Simulation summary

Calculations on amorphous Si41Al36Y23 oxynitride with 39% N with HSE (remark: a learned potential made the glass) yield a computed band gap including tail states of 4.313 eV. With HSE, we obtain for amorphous (SiO₂)₀.₆₅₄(Al₂O₃)₀.₂₈₂(TiO₂)₀.₀₆₄ (remark: a learned potential made the glass) a computed band gap including tail states of 4.582 eV.